Simulation summary

At the DFT-r2SCAN level, NiPt5Cu6 in Immm shows a nearest neighbours (Pt–Cu) of 2.55 Å and a nearest neighbours (Ni–Cu) of 2.61 Å. According to r2SCAN + spin-orbit coupling, Cu2AuSbS4 in I-42m (remark: The undoped crystal's own electrons and holes change the coefficient by 10 μV/K or more up to 10²⁰ per cm³ at 300 K, up to 10²⁰ at 600 K and up to 10²¹ at 900 K, and the second set's often at heavier doping and lower temperature too. Those values hang on the overlap, and on giving electrons and holes the same relaxation time. r2SCAN can close a real gap. HSE06 gives these bands a gap of 0.34 eV) has a undoped carriers of each sign (300 K) of 3.6e+19 per cm³, a undoped carriers of each sign (600 K) of 9.3e+19 per cm³ and a undoped carriers of each sign (900 K) of 2e+20 per cm³. According to DFT-r2SCAN, marcasite-type OsP2(101) in Pnnm has a work function of 5.1 eV. According to DFT-r2SCAN, U3Cu2Sb3 in P63/mmc has a net moment of 1.1 μB per atom. At the DFT-r2SCAN level, SrLa2Au3 in P4/mmm shows a reflectance (450 nm) of 34 %, a reflectance (550 nm) of 64 %, a reflectance (633 nm) of 60 % and a reflectance (650 nm) of 59 %. At the r2SCAN+rVV10 level, CuMnTe2 in P-4m2 shows a states at Fermi level with spin-orbit coupling of 0.39 per eV per atom. According to HSE06+D3, I2Br in C2 (-1% uniaxial strain along [100]) (remark: doubtful: it relaxed to a cell whose proportions differ from the given one's by over 8%) has a mean electron mass of 0.96 electron masses. At the r2SCAN+rVV10 level, TaNbTe6 in Amm2 shows a density of 8.04 g/cm³, an energy above competing phases of 20 meV/atom, a cohesive energy of 4.15 eV/atom and a states at Fermi level of 0.42 per eV per atom. According to DFT-r2SCAN, Hf2Al3Si2 in C2/m has a wavelength (dip in reflectance) of 550 nm and a reflectance (dip in reflectance) of 52 %. At the B3LYP level, Ir substituting for Co in Mg2CoH5 in P4/nmm (1 in 8) shows a computed widest gap near the Fermi level of 1.734 eV and a computed gap between filled and empty levels of 1.734 eV. In the lab, undoped Mg2CoH5 (P4/nmm) shows a band gap of 2.0 eV (empty Mg p-states to valence band edge, X-ray absorption and emission). At the DFT-r2SCAN level, Sc4Pd2Cu3 in C2/m shows a states at the Fermi level of 0.55 per eV per atom. At the r2SCAN+rVV10 level, glassy 44.8SrO-21.2Al2O3-33.9SiO2 (mol%) (remark: a learned potential made the glass) shows a density of 3.425 g/cm³, a Young's modulus of 69.690 GPa, a mean coordination of the cations of 5.038, a mean bond length of 2.144 Å and a formation energy of -3.230 eV/atom. At the r2SCAN+U+rVV10 level, CsMgVCl6 in C2 shows a quadrupole coupling size (Mg) of 0.836 MHz, a highest NQR line (Mg) of 0.235 MHz, a field gradient Vzz (V) of 7.02 ×10²¹ V/m², a field gradient's asymmetry (V) of 0.64, a quadrupole coupling size (V) of 8.83 MHz and a highest NQR line (V) of 1.81 MHz. At the DFT-r2SCAN level, HfTa3C2 in P3m1 shows a volume of 14 Å³ per atom. According to PET-OMat-S (machine-learned potential), InGa4Al2Sb7 in R3m has a volume of 31 Å³ per atom. According to DFT-r2SCAN, ZrTa2C3 in Immm has a permittivity at 633 nm (ε1) of -3.6 and a permittivity at 633 nm (ε2) of 6.2.